ordered Cd₀.₇₅Hg₀.₂₅S₀.₅Te₀.₅ (R3m) | HSE06 hybrid DFT | calculated Eg^dir: 0.490 eV | reciprocal of the direction-averaged inverse hole effective mass: 0.191 mₑ
Al₂S₃ (C2/m), (100) face, 22.3 Å thick film | HSE12 | calculated Eg^dir: 3.034 eV; vs experimental value: bulk Al2S3 (P61): band gap 4.1 eV